{"formula": "Hg2Se3TeZn2", "sg": "R3m", "xc": "PBEsol", "conventional cell volume (hexagonal axes) [Å³]": 646.9, "number of atoms in the cell": 24}
{"formula": "LaTe2", "sg": "Immm", "xc": "r2SCAN+rVV10", "conventional cell volume [Å³]": 424.0, "number of formula units Z": 4}
{"formula": "PtS2", "sg": "P-3m1", "xc": "GFN1-xTB (tight binding)", "conventional cell volume (Z = 1) [Å³]": 48.44}
{"formula": "Fe2Co3Pt", "sg": "P-3m1", "xc": "EAM (force field)", "conventional cell volume (Z = 1) [Å³]": 68.51}
{"formula": "Li2MoO4 (lithium molybdate)", "sg": "R-3", "xc": "revPBE", "conventional cell volume (hexagonal axes, Z = 18) [Å³]": 1851}
{"formula": "Ag2CdCe", "sg": "Fm-3m", "xc": "PBEsol", "conventional cell volume (Z = 4) [Å³]": 341.1, "volume per atom [Å³]": 21.32}
{"formula": "InLa2O2", "sg": "I4/mmm", "xc": "r²SCAN", "conventional cell volume [Å³]": 237.8, "number of atoms in the cell": 10, "volume per atom [Å³]": 23.78}
{"formula": "Cu5Ni2Pt4W", "sg": "Cm", "xc": "r²SCAN", "conventional cell volume (Z = 2) [Å³]": 313.6}
{"formula": "Ag2AlBa4Zn", "sg": "Pmm2", "xc": "PBEsol", "conventional cell volume (8 atoms) [Å³]": 274.0, "volume per atom [Å³]": 34.25}
{"formula": "S4Zr3", "sg": "Cmmm", "xc": "r²SCAN", "conventional cell volume (14 atoms) [Å³]": 276.1, "volume per atom [Å³]": 19.72}
{"formula": "Ca2Hf3S8", "sg": "C2/m", "xc": "r²SCAN", "conventional cell volume (26 atoms) [Å³]": 625.3, "volume per atom [Å³]": 24.05}
{"formula": "BaCuGe3Sr", "sg": "Fmmm", "xc": "r²SCAN", "conventional cell volume [Å³]": 1218, "number of formula units Z": 8, "volume per atom [Å³]": 25.37}
{"formula": "HfTiO4 (hafnium titanate)", "sg": "P-4m2", "xc": "r²SCAN", "conventional cell volume [Å³]": 62.36, "number of atoms in the cell": 6, "volume per atom [Å³]": 10.39}
{"formula": "Mg2S3Se3Zn4", "sg": "P3m1", "xc": "PBEsol", "conventional cell volume [Å³]": 262.2, "number of atoms in the cell": 12}
{"formula": "Mn7O24P6", "sg": "P-1", "xc": "r2SCAN+U", "conventional cell volume [Å³]": 429.6, "number of atoms in the cell": 37}
{"formula": "CS3Sc4", "sg": "Cmmm", "xc": "r²SCAN", "conventional cell volume (Z = 2) [Å³]": 265.7}
{"formula": "Re6MnB3", "sg": "P63mc", "xc": "r²SCAN", "conventional cell volume [Å³]": 233.8, "number of formula units Z": 2}
{"formula": "Ag", "sg": "Im-3m", "xc": "PBE", "conventional cell volume (2 atoms) [Å³]": 36.08, "volume per atom [Å³]": 18.04}
{"formula": "La3P2S", "sg": "P-3m1", "xc": "r²SCAN", "conventional cell volume [Å³]": 163.0, "number of atoms in the cell": 6}
{"formula": "PtSc6Se5", "sg": "C2/m", "xc": "PET-MAD-S 1.6 (machine-learned potential)", "conventional cell volume (24 atoms) [Å³]": 506.0}
{"formula": "CsRbBr2I4", "sg": "R-3m", "xc": "r²SCAN", "conventional cell volume (hexagonal axes) [Å³]": 1071, "number of atoms in the cell": 24}
{"formula": "CdSr", "sg": "Pm-3m", "xc": "r²SCAN", "conventional cell volume (Z = 1) [Å³]": 65.99}
{"formula": "Cd3Se2Te2Zn", "sg": "Fmm2", "xc": "r²SCAN", "conventional cell volume (32 atoms) [Å³]": 967.1}
{"formula": "CCl2OPt", "sg": "I-4m2", "xc": "r2SCAN+D4", "conventional cell volume [Å³]": 943.2, "number of formula units Z": 8, "volume per atom [Å³]": 23.58}
{"formula": "Al2Pt", "sg": "I4/mcm", "xc": "PBEsol", "conventional cell volume [Å³]": 192.2, "number of formula units Z": 4, "volume per atom [Å³]": 16.01}
{"formula": "Li3TaO4 (lithium orthotantalate)", "sg": "P-42_1m", "xc": "SCAN+rVV10", "conventional cell volume (Z = 2) [Å³]": 150.6}
{"formula": "C6GeSi5", "sg": "P31m", "xc": "GFN1-xTB (tight binding)", "conventional cell volume [Å³]": 137.6, "number of atoms in the cell": 12}
{"formula": "GaAl3BAs5", "sg": "R3m", "xc": "PBEsol", "conventional cell volume (hexagonal axes, Z = 3) [Å³]": 628.9}
{"formula": "I2OSr2", "sg": "Ibam", "xc": "r2SCAN+D4", "conventional cell volume [Å³]": 633.8, "number of formula units Z": 4, "volume per atom [Å³]": 31.69}
{"formula": "LiSbSe2", "sg": "R-3m", "xc": "r²SCAN", "conventional cell volume (hexagonal axes) [Å³]": 277.0, "number of atoms in the cell": 12}
{"formula": "CuAu-type As2GaIn", "xc": "HSE06", "conventional cell volume [Å³]": 102.4, "number of formula units Z": 1}
{"formula": "Mo", "sg": "Im-3m", "xc": "AM05", "conventional cell volume (2 atoms) [Å³]": 30.63}